Q: What does rSCAN give for YTiPO (space group P4/nmm, tetragonal) (on the lattice of YRuPO)?
A: The electronic density of states near the Fermi level (within about 0.2 eV) is 0.399 states/eV per atom.

Task: estimate the r2SCAN result for VRhPdAu (space group P4mm).
Answer: shear modulus 59.9 GPa, Young's modulus of elasticity 162 GPa, Poisson ratio 0.35, ρ 12.7 g/cm³, incompressibility K 184 GPa and A^U 0.71

Task: estimate the r2SCAN result for Cs₂RaZn₃F₁₂ (space group R3̄m, rhombohedral).
Answer: density of states at the Fermi level with spin-orbit coupling 0.22 per eV per atom

Q: What does r2SCAN+D3(BJ) give for a Fe substitutional on Se in 2H beta-GaSe (1 in 16)?
A: The substitutional energy is 4.30 eV.

Task: estimate the r2SCAN+rVV10 with HSE06 band edges result for an Al substitutional on Zr in 1T-ZrS₂ (space group P3̄m1, trigonal) (in the growth that favours it most) (remark: further charges may be stable).
Answer: defect formation enthalpy with the Fermi energy at midgap 1.07 eV

Q: What does SevenNet-l3i5 (machine-learned potential) give for a P substitutional on O (site 3 of 3) in Y₃BiO₃ (space group P1̄, triclinic) (1 in 12)?
A: The substitutional energy is 3.29 eV.

Task: estimate the PBEsol result for a Gd substitutional on Y in YTaN₂ (space group P6₃/mmc, hexagonal) (1 in 8).
Answer: lattice parameter a 3.154 angstrom, c lattice constant 11.01 angstrom, mean dopant–neighbour distance over the 6 closest atoms 2.362 angstrom and atomic volume change ΔΩ/Ω0 0.258 %

Q: What does r2SCAN give for the F-Ga pair (F_{C}–Ga_{Si}) in 4H-SiC (space group P6₃mc, hexagonal)?
A: The metastable (+2/+1) level relative to the valence band maximum is 1.20 eV and the metastable (+1/0) level relative to the valence band maximum is 1.18 eV.

Task: estimate the r2SCAN+rVV10 with HSE06 band edges result for a vacancy on the Se sublattice in InSbSe (space group Cm, monoclinic) (site 2a at 0.89 0 0.22, in the growth that favours it most) (remark: further charges may be stable).
Answer: energy of formation for net charge +2 with the electron chemical potential at the VBM 1.57 eV, energy of formation for net charge +1 with the electron chemical potential at the VBM 1.45 eV, energy of formation for net charge 0 with the electron chemical potential at the VBM 1.36 eV, energy of formation for net charge -1 with the electron chemical potential at the VBM 2.74 eV and energy of formation for net charge -2 with the electron chemical potential at the VBM 4.57 eV

Q: What does r2SCAN give for Ba2Mg (space group P4/mmm)?
A: The reflectivity at 450 nm is 49 %, the reflectivity at 550 nm is 50 %, the reflectivity at 633 nm is 50 % and the reflectivity at 650 nm is 50 %.

Task: estimate the r2SCAN result for Mg₇Ag₂Au₂ (space group Imm2, orthorhombic).
Answer: 400–700 nm absorption cross section per volume of a sphere in water in the small-particle limit 15 μm²/μm³ and 700–1350 nm absorption cross section per volume of a sphere in water in the small-particle limit 2.8 μm²/μm³

Q: What does r2SCAN give for YMg₂ZnSn₂ (space group Pmc2₁, orthorhombic)?
A: The average volume of yttrium atoms by Bader partitioning is 17.6 Å^3, the average volume of magnesium atoms by Bader partitioning is 8.5 Å^3, the average volume of zinc atoms by Bader partitioning is 19.9 Å^3 and the average volume of tin atoms by Bader partitioning is 42.9 Å^3.

Task: estimate the r2SCAN+rVV10 result for MgO(100) on top of Ge(100), fit 3.
Answer: W_sep 0.358 J m-2, minimum atom–atom distance between film and substrate 2.85 angstrom and interfacial dipole shift -0.309 eV

Task: estimate the r2SCAN result for CaPtZnGa₂ (space group Imm2, orthorhombic).
Answer: C11 110 GPa, C12 49.1 GPa, C13 71.7 GPa, C22 109 GPa, C23 83.1 GPa and C33 127 GPa

Task: estimate the r2SCAN with spin–orbit coupling result for Ba3Br2F4 (space group I4/mmm).
Answer: split-off energy Δso 0.51 eV, spin-splitting energy ΔE (VB) 0.00 meV, α (VB spin splitting) 0.00 eV Å, spin splitting ΔCB 0.00 meV and linear spin-splitting coefficient of the conduction band 0.00 eV Å

Task: estimate the r2SCAN with HSE06 band edges result for the AlAs(001)/Sc interface (remark: this method failed a lab check: a barrier's change between two contacts on one III–V crystal; this method failed a lab check: a barrier's change between two nitrides or other such compounds on Si or Ge).
Answer: n-type Schottky barrier 0.44 eV and p-type Schottky barrier 1.55 eV

Q: What does r2SCAN give for SrNiCuGa (space group R3m, rhombohedral)?
A: The reflectivity at 450 nm is 48 %, the reflectivity at 550 nm is 50 %, the reflectivity at 633 nm is 54 % and the reflectivity at 650 nm is 56 %.

Task: estimate the r2SCAN+rVV10 result for PbZrO3 (space group R-3).
Answer: C15 6.3 GPa

Q: What does r2SCAN+rVV10 give for AgI4 (space group P1)?
A: The formation energy is -0.09 eV per atom.

Task: estimate the PBEsol+DMFT result for CaMnIrGe₂(100) (space group I4̄m2, tetragonal) (8.0 Å film).
Answer: largest persistent d-electron local moment in the paramagnet 3.488 μ_B and largest instantaneous d-shell magnetic moment 3.630 μ_B

Task: estimate the r2SCAN result for CrPt2Au (space group P4/mmm).
Answer: Re εr at 633 nm wavelength 4.2 and ε″(633 nm) 33

Task: estimate the r2SCAN result for MoO₃ (space group Pna2₁, orthorhombic) (at 300 K).
Answer: intragranular κ_lat along the a axis (grain size 100 nm) 3.5 W/mK, lattice thermal conductivity along the b axis within a single 100 nm grain 3.2 W/mK and phonon thermal conductivity in the c direction inside one 100 nm grain 6.0 W/mK

Task: estimate the r2SCAN+rVV10 result for RbHg₂I (space group Cmcm, orthorhombic).
Answer: Vzz(Rb) 2.96 ×10²¹ V/m², Rb quadrupolar asymmetry parameter ηQ 0.00, magnitude of the Rb quadrupole coupling constant 9.54 MHz, highest nuclear quadrupole resonance frequency of rubidium 4.77 MHz, Vzz(I) 0.56 ×10²¹ V/m² and I quadrupolar asymmetry parameter ηQ 0.59

Q: What does r2SCAN give for LaY₄Se₅ (space group R3̄m, rhombohedral)?
A: The C11 is 126 GPa, the C12 is 46.3 GPa, the C13 is 70.8 GPa, the C33 is 104 GPa, the C44 is 64.8 GPa and the C14 is 32.9 GPa.

Q: What does r2SCAN give for Co₃BeSi₄ (space group Immm, orthorhombic)?
A: The formation energy is -0.35 eV per atom.

Task: estimate the r2SCAN result for YScAl (space group P6̄2m, hexagonal).
Answer: plasma frequency ωp 2.77 eV, root-mean-square Fermi velocity 3.15 ×10⁵ m/s, ρλ 22.4 ×10⁻¹⁶ Ω m², smallest principal plasma frequency 1.01 eV, largest intraband plasma frequency 4.58 eV and ρλ product along the best axis 8.57 ×10⁻¹⁶ Ω m²

Task: estimate the r2SCAN result for Rh₂Al₈Si (space group C2/m, monoclinic).
Answer: resistivity × MFP, worst axis 24.5 ×10⁻¹⁶ Ω m²

Q: What does r2SCAN give for Ca₂IrCdN (space group P4/mmm, tetragonal)?
A: The Ca 3d contribution to N(EF) in states per eV per Ca atom is 0.24, the Ir 5d contribution to N(EF) in states per eV per Ir atom is 0.20, the Cd 4d contribution to N(EF) in states per eV per Cd atom is 0.003 and the N 2p contribution to N(EF) in states per eV per N atom is 0.11.

Q: What does HSE06 with spin–orbit coupling give for Zn2Sn2SbP3 (space group C2)?
A: The thermoelectric power of the undoped crystal along its lowest-resistivity direction at 600 K is -160 μV K⁻¹, the thermoelectric power of the undoped crystal along its lowest-resistivity direction at 900 K is -106 μV K⁻¹, the Seebeck coeff. (intrinsic, 2nd most conductive direction, 600 K) is -443 μV K⁻¹, the Seebeck coeff. (intrinsic, 2nd most conductive direction, 900 K) is -264 μV K⁻¹, the intrinsic S at T = 600 K along the principal axis with the smallest σ is -689 μV K⁻¹ and the intrinsic S at T = 900 K along the principal axis with the smallest σ is -403 μV K⁻¹.

Task: estimate the r2SCAN result for MoFe₄Cu (space group F4̄3m, cubic).
Answer: imaginary part of the interband dielectric function at 0.5 eV 87, imaginary part of the interband dielectric function at 0.75 eV 80, imaginary part of the interband dielectric function at 1 eV 56, imaginary part of the interband dielectric function at 1.25 eV 40, imaginary part of the interband dielectric function at 1.5 eV 34 and imaginary part of the interband dielectric function at 2 eV 27

Q: What does r2SCAN+rVV10 give for CsSnS3 (space group P-1) (at 300 K)?
A: The 3rd-order/2nd-order force ratio in percent for thermal displacements with classical statistics is 19, the Γ_4ph as a percentage of Γ_total for heat-carrying phonons is 15 and the percentage contribution of tunneling to thermal conductivity is 11.

Q: What does r2SCAN give for NaNiGa₂Al₄ (space group P4/mmm, tetragonal)?
A: The bulk modulus B is 77 GPa.